Calculated properties

* Nb<sub>3</sub>Mn [Cmcm]: DFT (r2SCAN) mean Nb Bader volume 17.3 Å^3, mean Mn Bader volume 15.4 Å^3